Within r2SCAN+rVV10, RbKCl2 (R-3m) is found to have a formation energy per atom of -2.3 eV/atom.
NiPd14Cu (Amm2) was studied in r2SCAN, where its formation energy per atom equals 0.0 eV/atom.
Within r2SCAN+rVV10, orthorhombic K2PtTe2 (#71) is found to have a formation energy per atom of -0.9 eV/atom.
trigonal AgBe2AlO4 (#164) was studied in r2SCAN+rVV10, where its formation energy per atom equals -2.6 eV/atom.
CaLa2Se4 (Cmcm) was studied in r2SCAN+rVV10, where its formation energy per atom equals -2.2 eV/atom.
orthorhombic Mg2Pd2Ga (#71) was studied in TM (remark: doubtful: it includes the strain energy of another functional's geometry), where its formation energy per atom equals -0.5 eV/atom.
hexagonal LaCu2 (#191) was studied in optB88-vdW, where its formation energy per atom equals -0.3 eV/atom.
In the lab, LiH3O2 (C2/m) shows a formation enthalpy of -188.77 kcal/mol (single crystal, 298 K). Within r2SCAN, LiH3O2 (C2/m) (remark: doubtful: it includes the strain energy of another functional's geometry) is found to have a formation energy per atom of -1.4 eV/atom.
Within r2SCAN+rVV10, tetragonal Tl9YSe6 (#87) is found to have a formation energy per atom of -0.7 eV/atom.
Measurements on K2O (Fm-3m) find a formation enthalpy of -86.4 kcal/mol (anti-fluorite, 298 K). Within r2SCAN+rVV10, antifluorite K2O (#225) is found to have a formation energy per atom of -1.2 eV/atom.
monoclinic SrCa4MgO6 (#12) was studied in LDA (remark: doubtful: it includes the strain energy of another functional's geometry), where its formation energy per atom equals -3.2 eV/atom.
trigonal V4Mo3Ru2 (#164) was studied in PBEsol, where its formation energy per atom equals -0.2 eV/atom.
Within LDA, α-NaFeO2-type SrHfN2 (#166) is found to have a formation energy per atom of -1.8 eV/atom.
Within r2SCAN, rhombohedral Sc4AgAu3 (#166) is found to have a formation energy per atom of -0.7 eV/atom.
Within r2SCAN, tetragonal ordered Ta2.5Nb0.5Mo2 (#123) is found to have a formation energy per atom of -0.2 eV/atom.
Within r2SCAN+SOC, monoclinic Sr2Ag3Al (#8) is found to have a formation energy per atom of -0.3 eV/atom.